Simulation summary

Ca2Zn5Ge3 (P-4m2, tetragonal) was studied in DFT-r2SCAN, where its resistivity–mean free path product along the worst axis equals 42.5 ×10⁻¹⁶ Ω m². EuCu2 (Imma) was studied in DFT-r2SCAN, where its resistivity–mean free path product along the worst axis equals 20.5 ×10⁻¹⁶ Ω m² and its transport spin polarization equals -21 %.